Calculated properties

| crystal | space group | system | method | remark | result |
|---|---|---|---|---|---|
| amorphous As25Se54Te21 | - | - | r2SCAN+rVV10 | a learned potential made the glass | mass per unit volume 4.79 g/cc |
| BaCu2O4 | I41/a | electrons | HSE06+SOC | The electrons are so heavy that they may hop rather than move in bands, which the calculation assumes | largest ratio of power factor to scattering time at 300 K 13 ×10¹⁰ W/(m K² s); largest ratio of power factor to scattering time at 600 K 16 ×10¹⁰ W/(m K² s); largest ratio of power factor to scattering time at 900 K 19 ×10¹⁰ W/(m K² s) |